Simulation summary

## La3CuO6 in P2/m, no. 10
r2SCAN+U results
conventional cell volume (Z = 1): 148.7 Å³
volume per atom: 14.87 Å³

## Rb2NaAgTiSe4 in C222, no. 21
PET-MAD-S 1.6+D3(BJ) (machine-learned potential) results
unit cell volume (18 atoms): 544.4 Å³

## Ca2IrGaN in P4/mmm, no. 123
r2SCAN results
unit cell volume: 95.26 Å³
number of atoms in the cell: 5
volume per atom: 19.05 Å³

## GeIr2O6 in P-421m
r2SCAN results
unit cell volume: 367.2 Å³
number of formula units Z: 4

## CrSiTe3 in R-3
rev-vdW-DF2 results
unit cell volume (hexagonal axes, Z = 6): 820.5 Å³

## LaAsTe in P4/nmm, no. 129
r2SCAN+rVV10 results
unit cell volume: 169.3 Å³
number of formula units Z: 2
volume per atom: 28.22 Å³

## BeZnS2 in P3m1, no. 156
r2SCAN+rVV10 results
cell volume V (4 atoms): 67.38 Å³

## AgInTe2 in I-42d, no. 122
PBEsol results
unit-cell volume: 528.1 Å³
number of atoms in the cell: 16

## osbornite (TiN)
GFN1-xTB (tight binding) results
unit cell volume: 73.50 Å³
number of formula units Z: 4
volume per atom: 9.187 Å³

## CdZn4S5 in R3m, no. 160
PBEsol results
volume of the conventional unit cell (hexagonal axes, 30 atoms): 606.8 Å³

## Co2TiGa in Fm-3m
r2SCAN results
unit-cell volume (16 atoms): 196.6 Å³
volume per atom: 12.29 Å³

## Cd2ZnS3 in P3m1, no. 156
Stillinger-Weber (force field) results
conventional cell volume (Z = 1): 137.9 Å³

## Ca2Mg3CdNiS7 in R3m, no. 160
HSE06 results
cell volume V (hexagonal axes, Z = 3): 796.3 Å³

## CrCl6 in P-31m, no. 162
rev-vdW-DF2 results
volume of the unit cell (Z = 1): 150.0 Å³

## Cs2ZnTiTe4 in I-42m, no. 121
r2SCAN results
unit cell volume: 605.7 Å³
number of atoms in the cell: 16

## Mg2ScSn in P4/mmm, no. 123
SG4 results
cell volume: 85.15 Å³
number of formula units Z: 1
volume per atom: 21.29 Å³

## Hf2NiPtGe2 in P-4m2
r2SCAN results
unit cell volume (18 atoms): 322.0 Å³

## Cu2FeAlO4 in P-31m, no. 162
PBEsol results
remark: doubtful
volume of the unit cell: 236.0 Å³
number of formula units Z: 3

## TiSi2O6 in P-31m
vdW-DF2 results
unit-cell volume: 83.29 Å³
number of atoms in the cell: 9

## ZrRhPtPd in Pmmm
mBEEF results
volume of the conventional unit cell: 61.73 Å³
number of formula units Z: 1

## Tl3Ti(AsO4)3 in P213, no. 198
r2SCAN results
unit-cell volume (76 atoms): 1138 Å³

## TaRhCu2Ni2 in Imm2, no. 44
rMS-RPBEl results
unit cell volume (12 atoms): 146.9 Å³

## SrCd2P2 in P-3m1, no. 164
PBEsol results
unit cell volume: 116.1 Å³
number of atoms in the cell: 5

## TaAlSi in P3212
PBEsol results
volume of the unit cell: 138.1 Å³
number of atoms in the cell: 9

## Na2PbGeCl6 in R3, no. 146
HSE06 results
volume of the conventional unit cell (hexagonal axes): 901.2 Å³
number of formula units Z: 3

## IrTeCl in P-3m1
r2SCAN+D4 results
volume of the conventional unit cell: 143.1 Å³
number of atoms in the cell: 6

## NbTi2Ru in P4/mmm
PBEsol results
unit cell volume (4 atoms): 61.92 Å³

## Cs3LuF6 in Fm-3m, no. 225
r2SCAN results
cell volume V: 957.0 Å³
number of formula units Z: 4
volume per atom: 23.93 Å³

## SnSi3 in P3m1
MACE-MPA-0 (machine-learned potential) results
volume of the conventional unit cell: 95.82 Å³
number of formula units Z: 1
volume per atom: 23.96 Å³

## RbCsZn2P2 in P-3m1, no. 164
PBEsol results
unit cell volume: 158.4 Å³
number of formula units Z: 1

## BiTeI in P3m1, no. 156
r2SCAN+D4 results
unit-cell volume (3 atoms): 117.2 Å³

## wurtzite InAs
GFN1-xTB (tight binding) results
unit cell volume (Z = 2): 112.4 Å³